DFT results

DFT (PBEsol) predicts that Ca4Zn2Cd2AsP3 (Pm) has a unit cell volume (12 atoms) of 269.3 Å³ and a volume per atom of 22.44 Å³.
PET-OMat-S (machine-learned potential) predicts that InAl2As3 (I-4m2) has a unit cell volume of 304.7 Å³ and a number of atoms in the cell of 12.
DFT (r2SCAN) predicts that KNdP4O12 (P21) has a volume of the conventional unit cell of 496.1 Å³ and a number of formula units Z of 2.
DFT (PBEsol) predicts that molybdenum cobalt germanide (MoCoGe) (Pnma) has a unit cell volume of 156.2 Å³, a number of atoms in the cell of 12 and a volume per atom of 13.02 Å³.
N12 gives barium copper silver antimonide (Ba2CuAgSb2) (P-6m2) a unit cell volume of 176.7 Å³ and a number of formula units Z of 1.
DFT (r2SCAN) predicts that Mn3Ir13 (Amm2) (remark: not the ground state) has a volume of the unit cell (32 atoms) of 450.1 Å³ and a volume per atom of 14.07 Å³.
GFN1-xTB (tight binding) predicts that B3 AlP has a unit cell volume of 172.0 Å³ and a number of atoms in the cell of 8.
DFT (r2SCAN) predicts that lanthanum silver molybdenum oxide (LaAgMo2O8) (I-4) has a unit cell volume (24 atoms) of 334.4 Å³.